crystal  symmetry  system  functional  remark  result
Zr2Sc9Y  P4/mmm, #123  -  r2SCAN  -  PDOS(E_F) of yttrium 4d orbitals per eV per atom of Y 0.87; PDOS(E_F) of scandium 3d orbitals per eV per atom of Sc 0.64; PDOS(E_F) of zirconium 4d orbitals per eV per atom of Zr 0.89
PbSrO2  P21/m, #11  -  r²SCAN+rVV10  -  E_f -2.13 eV atom⁻¹
(110)-oriented Sc5CN4 surface  I4/m, #87  film thickness 10.1 Å  r2SCAN  -  surface energy per unit area 2.01 J/m^2
LaSiAs3  Pbca, #61  -  r2SCAN  -  average net Bader charge per La atom 1.67 e; average net Bader charge per Si atom 1.37 e; average net Bader charge per As atom -1.01 e
EuCaH2Cl2  P4mm, #99  -  r2SCAN  -  magnetic polarization J 0.77 T
Li2Ni2PdO6  C2/m  -  r²SCAN+U  -  3d orbital population per Ni atom (occupied states) 8.1; Ni 3d-band center vs. VBM (occupied states) -3.54 eV; 4d orbital population per Pd atom (occupied states) 7.9; Pd 4d-band center vs. VBM (occupied states) -4.03 eV; 2p orbital population per O atom (occupied states) 5.0; O 2p-band center vs. VBM (occupied states) -3.36 eV
2D heterostructure HfS2/PtSeS  -  -  HSE06 with r²SCAN's spin-orbit shift  -  calculated bandgap of PtSeS 2.11 eV; calculated bandgap of HfS2 2.01 eV
MnFe2Sb2P6O24  R-3, #148  evaluated at temperature T = 300 K  r²SCAN+U  -  lattice heat conductivity 1.2 W/(m K); lattice contribution to thermal conductivity in the isotopically pure limit 1.2 W/(m K); lattice thermal conductivity at a grain size of 100 nm 1.2 W/(m K); thermal diffusivity α (lattice only) 0.56 mm²/s; C_V per unit volume 2.14 MJ/(m³ K)
OsNiRb2O6  P-3m1, #164  -  r²SCAN+U  -  electron effective mass 3.10 m_0
WB (001)/YF3 (010) interface  -  -  r²SCAN+rVV10 with HSE06 band edges  this method failed a lab check: a barrier's change between two metals on one substrate  Schottky barrier height for electrons 3.65 eV; Schottky barrier height for holes 6.67 eV
Cs2FeTe2  Ibam  -  r²SCAN+rVV10  -  cohesive energy 3.16 eV atom⁻¹; density 4.64 g/cm^3; formation enthalpy with spin-orbit coupling -0.859 eV atom⁻¹
Ba4SnP  P4/mmm  -  r2SCAN  -  elastic stiffness constant C11 40.5 GPa; elastic stiffness constant C12 23.7 GPa; elastic stiffness constant C13 11.4 GPa; elastic stiffness constant C33 55.3 GPa; elastic stiffness constant C44 6.7 GPa; elastic stiffness constant C66 20.6 GPa
ZnSc2Nb3  P4/mmm, #123  -  PBEsol  -  E_f 0.10 eV atom⁻¹
CuY2Mg  P4mm, #99  using the MgY2Ag cell parameters  LAK  -  net magnetization 0.00 μB/atom
pseudocubic Si3P4  P-43m, #215  -  HSE06 + SOC  -  ratio of electrical conductivity to relaxation time at 600 K without doping 0.00079 ×10¹⁸ per Ω m s; ratio of electrical conductivity to relaxation time at 900 K without doping 0.042 ×10¹⁸ per Ω m s
C17H17NO2S  P-1, #2  -  r²SCAN+rVV10  -  hull distance 178 meV atom⁻¹; cohesive energy 4.97 eV atom⁻¹; density 1.44 g/cm^3